Compound & Space group & Functional & Result \\
\hline
HgCsTe & Immm & r2SCAN+rVV10 & cell volume V (12 atoms) 479.2 Å³ \\
GaCo2Fe3 & P-3m1 & r²SCAN & cell volume V (Z = 1) 69.66 Å³ \\